Computed values

1. tetragonal O6RuSr2Zr (I4/m): SevenNet-l3i5 (machine-learned potential) cell volume V 269.2 Å³, number of atoms in the cell 20
2. tetragonal AgCuGe2Sr (I-4m2): optPBE-vdW cell volume V (10 atoms) 208.5 Å³
3. monoclinic AlO5SrTa (C2/c): DFT-HSE06 cell volume V 425.6 Å³, number of formula units Z 4, volume per atom 13.30 Å³
4. tetragonal Br4Cu2Zn (P-42m): DFT-PBEsol cell volume V (Z = 1) 170.0 Å³
5. Ga2Sc3InN6 (P1): DFT-r2SCAN cell volume V (Z = 1) 163.6 Å³
6. orthorhombic AuPdSn8 (C222): DFT-r2SCAN cell volume V 495.6 Å³, number of atoms in the cell 20
7. triclinic F6GeRh (P-1): DFT-HSE06 cell volume V (Z = 1) 104.7 Å³
8. double perovskite Ba2InO6Ta: DFT-PBEsol cell volume V 566.9 Å³, number of atoms in the cell 40